- WNBr3 (P-1): r2SCAN+rVV10 magnetic moment per formula unit 0.00 μB
- HgCoAlO4 (Imma): r²SCAN total magnetic moment 0.00 μB per formula unit
- Ba2ZnTaO6 (Fm-3m): r²SCAN magnetic moment 1.0 μB/formula unit
- LiCuHf2N2Se2 (P2/m): HSE06 net magnetic moment 0.00 μB/formula unit
- pseudobrookite-type Sc2TiO5: r²SCAN net moment per formula unit 0.00 μB
- RbY(TeO3)2 (Pnma): r²SCAN total magnetic moment per formula unit 0.00 μB
- NiPoI6 (R3): r2SCAN+rVV10 magnetic moment per formula unit 0.00 μB
- SrMg2Bi2 (P-3m1): HSE06 net moment per formula unit 0.00 μB
- AgAu5 (Cm): r²SCAN net magnetic moment 0.00 μB/formula unit
- NiSnO3 (nickel(II) stannate) (R-3): r2SCAN+U magnetic moment 0.00 μB/formula unit
- Ta2Ni3Ir2Pt (Amm2): r²SCAN net moment 0.00 μB/formula unit
- Ta5Mo2C5 (I4/mmm): r²SCAN total magnetic moment 0.00 μB per formula unit